Calculated properties

B15Na [I212121]; r2SCAN; E_above_hull 0.0 meV per atom; cohesive energy E_c 5.95 eV atom⁻¹; theoretical density 2.53 g/cc; vs observed: B15Na (Imma): density 2.428 g/cm³ (single crystal, X-ray density from cell parameters, X-ray diffraction)
monolayer MoTe2 on AuAl2(111); r2SCAN+rVV10; unrelaxed work of separation W_sep 0.628 J/m2; monolayer–substrate separation 2.77 angstrom; work function Φ of the contact 4.458 eV
C2La2N4O [C2/c], holes in the valence band; HSE06 with spin–orbit coupling; Seebeck coefficient at 300 K and a carrier concentration of 1e+18 cm⁻³ 677 μV K⁻¹; Seebeck coefficient at 300 K and a carrier concentration of 1e+19 cm⁻³ 479 μV K⁻¹; Seebeck coefficient at 300 K and a carrier concentration of 1e+20 cm⁻³ 284 μV K⁻¹; Seebeck coefficient at 300 K and a carrier concentration of 1e+21 cm⁻³ 111 μV K⁻¹
AlAs8In7 [F-43m], (100) facet; r2SCAN+rVV10; surface energy per unit area 0.9 J/m2